| Formula | Symmetry | Functional | Remark | Seebeck coefficient α without doping (third most conductive axis, T = 300 K) [uV/K] | Seebeck coefficient α without doping (third most conductive axis, T = 600 K) [uV/K] | Seebeck coefficient α without doping (third most conductive axis, T = 900 K) [uV/K] |
|---|---|---|---|---|---|---|
| Ir$_{4}$Si$_{5}$ | P2$_{1}$/m | r2SCAN + spin-orbit coupling | The undoped crystal's own electrons and holes change the coefficient by 10 μV/K or more up to 10²¹ per cm³ at 300 K, up to 10²¹ at 600 K and up to 10²¹ at 900 K, and the second set's often at heavier doping and lower temperature too. Those values, of which some even have their sign reversed, hang on the overlap, and on giving electrons and holes the same relaxation time. HSE06 gives these bands no gap | -5 | -12 | -19 |